## Mg3ZnS4 in P-43m, Mg vacancy, growth conditions most conducive to defect formation
r²SCAN with HSE06 band edges results
remark: further charges may be stable
formation energy with Fermi level in mid gap: 1.94 eV

## HoCuS2 in Pnma, interstitial Ho, in the growth that favours it most
r²SCAN with HSE06 band edges results
formation energy with Fermi level in mid gap: 3.42 eV

## Zn3GaAlSe6 in R3, Se vacancy, Wyck. 3a, frac. coords. 0 0 0.29, most defect-favoring growth limit
r²SCAN with HSE06 band edges results
remark: further charges may be stable
formation energy with Fermi level in mid gap: 2.48 eV

## AgIn(SO4)2 in C2/m, O-site C, 4i site, fractional coordinates 0.25, 0, 0.44, growth regime where this defect forms most readily
r²SCAN with HSE06 band edges results
formation energy with Fermi level in mid gap: 5.92 eV

## Rb2Li14Pb3O14 in Immm, antisite Pb on the Li sublattice, Wyckoff 16o, x = 0.23, y = 0.34, z = 0.13, most favourable growth conditions for forming this defect
r²SCAN with HSE06 band edges results
remark: further charges may be stable
formation energy with Fermi level in mid gap: 1.81 eV

## chalcopyrite ZnGeAs2, Ge vacancy, growth conditions most conducive to defect formation
r²SCAN with HSE06 band edges results
formation energy with Fermi level in mid gap: 1.71 eV

## LaZn3As3 in Pnma, As-site O, Wyckoff 4c, x = 0.41, y = 0.25, z = 0.38, in the chemical potential limit that most favors the defect
r²SCAN with HSE06 band edges results
formation energy with Fermi level in mid gap: 1.78 eV

## Mg2SiSe4 in Pnma, H interstitial, growth conditions most conducive to defect formation
r²SCAN with HSE06 band edges results
formation energy with Fermi level in mid gap: 1.80 eV

## B-Ta2O5 in C2/c, Ta-site Si, growth conditions most conducive to defect formation
r²SCAN with HSE06 band edges results
formation energy with Fermi level in mid gap: 1.99 eV

## Rb3AuGe4 in Pmmn, Ge-site In, Wyckoff 4e, fractional coordinates (0.25, 0.64, 0.17), defect formation energy minimized over allowed chemical potentials
r²SCAN with HSE06 band edges results
formation energy with Fermi level in mid gap: 0.57 eV

## OsSbSe in P21/c, Sb vacancy, in the growth that favours it most
r²SCAN with HSE06 band edges results
formation energy with Fermi level in mid gap: 3.46 eV

## Mg3TeSe2 in Cc, F on Se's site, site 4a at 0.39 0.25 0.63, in the growth that favours it most
r²SCAN+rVV10 with HSE06 band edges results
formation energy with Fermi level in mid gap: 1.16 eV

## Ba2BN2F in Pnma, N on B's site, in the growth that favours it most
r²SCAN with HSE06 band edges results
remark: further charges may be stable
formation energy with Fermi level in mid gap: 1.27 eV

## Sr3MoO6 in P21/c, F on O's site, site 4e at 0.4 0.24 0.06, in the growth that favours it most
r²SCAN with HSE06 band edges results
remark: further charges may be stable
formation energy with Fermi level in mid gap: -1.01 eV

## stibnite Sb2S3 in Pnma, S on Sb's site, site 4c at 0.03 0.25 0.17, in the growth that favours it most
r²SCAN+rVV10 with HSE06 band edges results
remark: further charges may be stable
formation energy with Fermi level in mid gap: 0.59 eV

## CuBSeS in Cc, B vacancy, growth conditions most conducive to defect formation
r²SCAN with HSE06 band edges results
formation energy with Fermi level in mid gap: 0.75 eV